We ran DFT-HSE06 on monoclinic Ag<sub>2</sub>ZnSiS<sub>2</sub>Se<sub>2</sub> (C2) and found that its mass per unit volume is 4.869 g/cm^3, its mean nearest-neighbour distance is 2.312 Å, its cell parameter a is 13.38 Å, its b-axis length is 5.433 Å, its c-axis length is 5.439 Å and its β (conventional cell) is 113.6 degrees. When amorphous Ge<sub>0.28</sub>Sb<sub>0.13</sub>Te<sub>0.53</sub>Se<sub>0.06</sub> is calculated with r2SCAN+rVV10 (remark: a learned potential made the glass), the mass density ρ<sub>m</sub> is 5.511 g/cm^3, the E-modulus is 24.322 GPa, the mean coordination number ⟨r⟩ is 2.774, the average distance between bonded atoms is 2.734 Å and the per-atom formation energy is 0.011 eV per atom. When PdSeS (P212121) is calculated with DFT-r2SCAN, the mass per unit volume is 5.57 g/cm^3, the energy relative to competing phases is 9 meV atom⁻¹ and the cohesive energy (E<sub>coh</sub>) is 3.51 eV per atom. When monoclinic Ga<sub>2</sub>B<sub>3</sub> (C2/m) is calculated with DFT-r2SCAN, the mass per unit volume is 4.52 g/cm^3, the energy relative to competing phases is 81 meV atom⁻¹, the cohesive energy (E<sub>coh</sub>) is 4.77 eV per atom and the total DOS at the Fermi energy is 0.15 per eV per atom. We ran DFT-r2SCAN on tetragonal K<sub>2</sub>Li<sub>4</sub>SrGe<sub>24</sub>P<sub>24</sub> (P4/m) and found that its mass per unit volume is 3.52 g/cm^3, its energy relative to competing phases is 29 meV atom⁻¹ and its cohesive energy (E<sub>coh</sub>) is 3.56 eV per atom. When Cs8(SH)3(SeH)3S·H2O (Pm) (no spin) is calculated with r2SCAN+rVV10, the mass per unit volume is 3.94 g/cm^3 and the cohesive energy (E<sub>coh</sub>) is 3.00 eV per atom. When Zr4Ta2BiSb (P4/mmm) (1 + 1 superlattice) is calculated with DFT-r2SCAN, the mass per unit volume is 10.22 g/cm^3, the mean nearest-neighbour distance is 3.037 Å, the cell parameter a is 3.665 Å, the c-axis length is 12.79 Å, the average distance from Sb to its 10 nearest neighbors is 3.060 Å and the average distance from Bi to its 10 nearest neighbors is 3.117 Å. We ran DFT-r2SCAN on trigonal K<sub>3</sub>Ti<sub>4</sub>(CN<sub>2</sub>)<sub>8</sub> (P-3m1) and found that its mass per unit volume is 2.60 g/cm^3, its energy relative to competing phases is 191 meV atom⁻¹, its cohesive energy (E<sub>coh</sub>) is 5.60 eV per atom and its total DOS at the Fermi energy is 0.16 per eV per atom. When amorphous Al<sub>0.46</sub>La<sub>0.36</sub>Hf<sub>0.18</sub>O<sub>1.59</sub> is calculated with r2SCAN+rVV10 (remark: a learned potential made the glass), the dens. is 5.62 g/cm^3. When trigonal HfSn<sub>2</sub>O<sub>6</sub> (P-31m) is calculated with DFT-r2SCAN, the mass per unit volume is 7.814 g/cm^3, the mean nearest-neighbour distance is 2.072 Å, the cell parameter a is 5.255 Å, the c-axis length is 4.549 Å and the mean Sn-site bond distance (CN = 6) is 2.067 Å. When rhombohedral K<sub>7</sub>Pd<sub>6</sub>Se<sub>12</sub>I (R3m) is calculated with DFT-r2SCAN, the mass per unit volume is 4.50 g/cm^3, the energy relative to competing phases is 54 meV atom⁻¹ and the cohesive energy (E<sub>coh</sub>) is 3.22 eV per atom. We ran DFT-r2SCAN on LuZr3N4 (Pm-3m) and found that its mass per unit volume is 8.54 g/cm^3, its energy relative to competing phases is 16 meV atom⁻¹, its cohesive energy (E<sub>coh</sub>) is 7.04 eV per atom and its total DOS at the Fermi energy is 0.27 per eV per atom. We ran DFT-r2SCAN on hexagonal MgZr<sub>4</sub>C<sub>2</sub>Bi (P-6m2) and found that its mass per unit volume is 6.79 g/cm^3. We ran DFT-r2SCAN on tetragonal YPt<sub>5</sub>As (P4/mmm) and found that its mass per unit volume is 15.89 g/cm^3, its energy relative to competing phases is -21 meV atom⁻¹, its cohesive energy (E<sub>coh</sub>) is 5.83 eV per atom and its total DOS at the Fermi energy is 0.25 per eV per atom. We ran r2SCAN+rVV10 on monoclinic In<sub>2</sub>C<sub>4</sub>As<sub>2</sub>N<sub>2</sub>H<sub>16</sub>S<sub>7</sub> (C2/c) and found that its mass per unit volume is 2.55 g/cm^3, its energy relative to competing phases is 33 meV atom⁻¹ and its cohesive energy (E<sub>coh</sub>) is 3.67 eV per atom. We ran r2SCAN+rVV10 on amorphous Zn<sub>0.56</sub>Ga<sub>0.26</sub>Sn<sub>0.18</sub>O<sub>1.31</sub> (remark: a learned potential made the glass) and found that its dens. is 5.86 g/cm^3. When orthorhombic Sc<sub>3</sub>Pt<sub>5</sub> (Cmmm) is calculated with DFT-r2SCAN, the mass per unit volume is 13.80 g/cm^3, the energy relative to competing phases is 29 meV atom⁻¹, the cohesive energy (E<sub>coh</sub>) is 6.26 eV per atom and the total DOS at the Fermi energy is 0.45 per eV per atom. We ran DFT-r2SCAN on tetragonal AlTiTaO<sub>6</sub> (P4<sub>2</sub>nm) and found that its mass per unit volume is 6.29 g/cm^3. Experimentally, HgI2 (α, tetragonal, P42/nmc) has a density of 6.4 g/cm³. We ran rVV10 on rhombohedral HgI<sub>2</sub> (R-3m) and found that its mass per unit volume is 6.800 g/cm^3, its mean nearest-neighbour distance is 3.086 Å, its cell parameter a is 4.362 Å, its c-axis length is 40.40 Å and its mean Hg-site bond distance (CN = 6) is 3.086 Å. When Cs2MgSiTe4 (I-42m) is calculated with r2SCAN+rVV10, the mass per unit volume is 4.62 g/cm^3, the energy relative to competing phases is 23 meV atom⁻¹ and the cohesive energy (E<sub>coh</sub>) is 3.18 eV per atom. When monoclinic Nb<sub>5</sub>N<sub>4</sub> (Cm) is calculated with DFT-r2SCAN, the mass per unit volume is 7.82 g/cm^3, the energy relative to competing phases is 154 meV atom⁻¹, the cohesive energy (E<sub>coh</sub>) is 6.79 eV per atom and the total DOS at the Fermi energy is 0.29 per eV per atom. We ran r2SCAN+rVV10 on amorphous Sn<sub>0.46</sub>Zn<sub>0.22</sub>In<sub>0.16</sub>W<sub>0.16</sub>O<sub>1.86</sub> (remark: a learned potential made the glass) and found that its mass density ρ<sub>m</sub> is 6.533 g/cm^3, its E-modulus is 97.905 GPa, its mean cationic coordination number ⟨CN⟩ is 5.384, its average distance between bonded atoms is 2.033 Å and its per-atom formation energy is -1.831 eV per atom. When ScMgMo (P4/nmm) is calculated with DFT-r2SCAN, the mass per unit volume is 4.50 g/cm^3, the energy relative to competing phases is -3 meV atom⁻¹, the cohesive energy (E<sub>coh</sub>) is 3.82 eV per atom and the total DOS at the Fermi energy is 0.65 per eV per atom. We ran r2SCAN+rVV10 on tetragonal Y<sub>2</sub>Pt<sub>2</sub>Te<sub>5</sub> (P4<sub>2</sub>/m) and found that its mass per unit volume is 7.68 g/cm^3, its energy relative to competing phases is 234 meV atom⁻¹ and its cohesive energy (E<sub>coh</sub>) is 4.59 eV per atom.